ordered Sr1.5Ca0.5Rh3Zn (R3m) was studied in DFT (r2SCAN), where its mass density equals 7.774 g/cm³, its mean nearest-neighbour (NN) spacing equals 2.783 Å, its a-axis lattice constant equals 5.546 Å, its lattice parameter c equals 25.28 Å, its average bond length from Sr to its 16 closest atoms equals 3.217 Å and its average bond length from Ca to its 16 closest atoms equals 3.200 Å. Within r²SCAN+rVV10, CuGeAsS (Pca2_1) is found to have a mass density of 5.09 g/cm³, a decomposition energy (negative if stable) of 21 meV/atom and an atomization energy per atom of 3.82 eV per atom. CoIrTe6 (R-3) was studied in DFT (r2SCAN) (remark: elastically unstable), where its mass density equals 8.69 g/cm³. Within DFT (r2SCAN), Ti6Nb5Au (Immm) is found to have a mass density of 7.62 g/cm³. Y2Ni4RhAs3 (P-4m2) was studied in DFT (r2SCAN), where its mass density equals 7.87 g/cm³. Within DFT (r2SCAN), Zn3InGaO6 (R3m) is found to have a mass density of 6.11 g/cm³, a decomposition energy (negative if stable) of 15 meV/atom and an atomization energy per atom of 4.19 eV per atom. Ti3GeO8 (P2/m) was studied in DFT (r2SCAN), where its mass density equals 4.70 g/cm³, its decomposition energy (negative if stable) equals 15 meV/atom and its atomization energy per atom equals 6.32 eV per atom. Within r²SCAN+rVV10, amorphous 61.3Ta2O5·38.7SiO2 (remark: a learned potential made the glass) is found to have a ρ of 6.19 g/cm³. ordered PbSn0.125Ge0.875F6 (P-1) was studied in PBE0, where its mass density equals 5.08 g/cm³ and its decomposition energy (negative if stable) equals -2 meV/atom. Ba2La2NiW2O12 (R-3m) was studied in r²SCAN+U, where its mass density equals 7.69 g/cm³. Within DFT (LDA), Mg5In2Ga (I4/mcm) is found to have a mass density of 4.17 g/cm³, a decomposition energy (negative if stable) of 38 meV/atom and a DOS(EF) of 0.43 per eV per atom. ordered Hg0.75Zn0.25S (I-42m) was studied in r²SCAN+rVV10, where its mass density equals 6.93 g/cm³, its decomposition energy (negative if stable) equals 37 meV/atom and its atomization energy per atom equals 2.41 eV per atom. Within DFT (r2SCAN), Ca3In2P4 (C2/c) is found to have a mass density of 3.49 g/cm³, a decomposition energy (negative if stable) of 45 meV/atom and an atomization energy per atom of 3.71 eV per atom. Within DFT (r2SCAN), Ba2OsO6 (P-3m1) is found to have a mass density of 7.242 g/cm³, a mean nearest-neighbour (NN) spacing of 2.075 Å, an a-axis lattice constant of 5.689 Å, a lattice parameter c of 4.588 Å and an average of the 12 shortest interatomic distances from the Ba site of 2.873 Å. Within DFT (PBEsol), NaBaLaBr6 (P3) is found to have a mass density of 4.847 g/cm³, a mean nearest-neighbour (NN) spacing of 3.079 Å, an a-axis lattice constant of 8.086 Å, a lattice parameter c of 4.711 Å and an average of the 9 shortest interatomic distances from the Ba site of 3.287 Å. CaNiB (P4/nmm) (no spin) was studied in DFT (r2SCAN), where its mass density equals 3.62 g/cm³, its atomization energy per atom equals 4.58 eV per atom and its DOS(EF) equals 0.767 per eV per atom. HfFeAl (Cmcm) was studied in DFT (r2SCAN), where its mass density equals 9.21 g/cm³, its decomposition energy (negative if stable) equals 17 meV/atom, its atomization energy per atom equals 5.26 eV per atom and its DOS(EF) equals 0.55 per eV per atom. Co80Hf20 glass was studied in DFT (r2SCAN) (remark: a learned potential made the glass), where its ρ equals 10.741 g/cm³ and its formation energy equals -0.058 eV per atom. Ru6PdPt6Cu3Au5 (Cm) was studied in DFT (r2SCAN), where its mass density equals 16.33 g/cm³, its decomposition energy (negative if stable) equals 61 meV/atom, its atomization energy per atom equals 5.01 eV per atom and its DOS(EF) equals 0.72 per eV per atom. Within r²SCAN+U, BaFeInO4 (Pc) is found to have a mass density of 6.12 g/cm³. Ag2HgSiS2Te2 (Aem2) was studied in DFT (r2SCAN), where its mass density equals 5.728 g/cm³, its mean nearest-neighbour (NN) spacing equals 2.394 Å, its a-axis lattice constant equals 9.180 Å, its lattice parameter b equals 8.686 Å, its lattice parameter c equals 11.11 Å and its average of the 4 shortest interatomic distances from the Si site equals 2.333 Å. Within DFT (r2SCAN), Ga5N2PAs2 (Imm2) is found to have a mass density of 5.402 g/cm³, a mean nearest-neighbour (NN) spacing of 2.128 Å, an a-axis lattice constant of 3.652 Å, a lattice parameter b of 18.54 Å, a lattice parameter c of 5.063 Å and an average distance from the Ga site to its first coordination shell of 2.152 Å. KRu4O8 (I4/m) was studied in DFT (r2SCAN), where its mass density equals 6.17 g/cm³. BaSrHfZrO6 (P21) was studied in DFT (r2SCAN), where its mass density equals 6.87 g/cm³. Within r²SCAN+rVV10, amorphous 71HfO2·25.2Y2O3·3.9Al2O3 (remark: a learned potential made the glass) is found to have a ρ of 7.522 g/cm³, an elastic modulus of 135.478 GPa, a mean cationic coordination number ⟨CN⟩ of 6.336, a bond length (mean) of 2.177 Å and a formation energy of -3.762 eV per atom. ThCoSi (I4_1md) was studied in DFT (r2SCAN), where its mass density equals 9.15 g/cm³, its atomization energy per atom equals 5.73 eV per atom and its DOS(EF) equals 0.679 per eV per atom. Within r²SCAN+rVV10, Rb4Mn3ZrO2F10 (P4/mmm) is found to have a mass density of 4.58 g/cm³, a decomposition energy (negative if stable) of 33 meV/atom and an atomization energy per atom of 4.83 eV per atom. WSCl2 (Cmcm) was studied in r²SCAN+U+rVV10, where its mass density equals 4.91 g/cm³. Cu3WAsSe3 (R3m) was studied in DFT (r2SCAN), where its mass density equals 6.49 g/cm³, its decomposition energy (negative if stable) equals 2 meV/atom and its atomization energy per atom equals 4.06 eV per atom. Within DFT (r2SCAN), Mn3Al2Si3 (P-1) is found to have a mass density of 4.94 g/cm³. Within DFT (r2SCAN), CaSiO2 (P-1) is found to have a mass density of 2.84 g/cm³, a decomposition energy (negative if stable) of 93 meV/atom and an atomization energy per atom of 5.93 eV per atom. Within DFT (PBEsol), YPo (R-3m) is found to have a mass density of 8.094 g/cm³, a mean nearest-neighbour (NN) spacing of 3.127 Å, an a-axis lattice constant of 4.383 Å, a lattice parameter c of 11.02 Å and an average of the 6 shortest interatomic distances from the Y site of 3.127 Å.